First-principles data

At the HSE06 with spin-orbit coupling where it matters, averaged at 300 K, over all directions level, FeSi-type RuSi [P213] shows an avg. mh* at the HSE06 level of 1.26 m₀.
According to HSE06 with spin-orbit coupling where it matters, averaged at 300 K, over all directions, orthorhombic FeGa3N4 [No. 25] (carriers: holes) (remark: without spin-orbit coupling) has an avg. mh* at the HSE06 level of 2.45 m₀.
At the HSE06 with spin-orbit coupling where it matters, averaged at 300 K, over all directions level, cubic PbI2 [No. 227] (carriers: holes) shows an avg. mh* at the HSE06 level of 2.78 m₀.
At the HSE06 with spin-orbit coupling where it matters, averaged at 300 K, over all directions level, orthorhombic Mn3CrO4 [No. 65] (carriers: holes) (remark: without spin-orbit coupling) shows an avg. mh* at the HSE06 level of 2.78 m₀.
According to HSE06 with spin-orbit coupling where it matters, averaged at 300 K, over all directions, tetragonal MgCd2ZnSe4 [No. 82] has an avg. mh* at the HSE06 level of 0.84 m₀.
According to HSE06 with spin-orbit coupling where it matters, averaged at 300 K, over all directions, half-Heusler TiNiSn has an avg. mh* at the HSE06 level of 1.27 m₀.